Simulation summary

r2SCAN, harmonic, at constant volume gives ZnWO$_{4}$ (zinc tungsten oxide) (P2/c) a harmonic heat capacity C$_{V}$ at 298 K (r2SCAN) of 111.6 J/(mol K). In experiments on it, the heat capacity is 29.03 cal/(mol K) (298 K). r2SCAN+rVV10, harmonic, at constant volume gives SrScPt (P4/nmm) a harmonic heat capacity C$_{V}$ at 298 K (r2SCAN) of 72.0 J/(mol K). r2SCAN, harmonic, at constant volume predicts that Mn$_{3}$Co$_{4}$Ge (R-3m) has a harmonic heat capacity C$_{V}$ at 298 K (r2SCAN) of 180.0 J/(mol K). r2SCAN+rVV10, harmonic, at constant volume gives SrCu$_{2}$O$_{4}$ (I4$_{1}$/a) a harmonic heat capacity C$_{V}$ at 298 K (r2SCAN) of 133.0 J/(mol K). r2SCAN+rVV10, harmonic, at constant volume predicts that AgScSeS (R3m) has a harmonic heat capacity C$_{V}$ at 298 K (r2SCAN) of 93.2 J/(mol K). r2SCAN+rVV10, harmonic, at constant volume predicts that BiCuTe2 (P3m1) has a harmonic heat capacity C$_{V}$ at 298 K (r2SCAN) of 97.6 J/(mol K). r2SCAN, harmonic, at constant volume gives ordered Mg$_{0.5}$Zn$_{0.5}$Ag (Fm-3m) a harmonic heat capacity C$_{V}$ at 298 K (r2SCAN) of 47.8 J/(mol K). r2SCAN, harmonic, at constant volume gives Cu$_{7}$Be$_{6}$ (R-3m) a harmonic heat capacity C$_{V}$ at 298 K (r2SCAN) of 261 J/(mol K).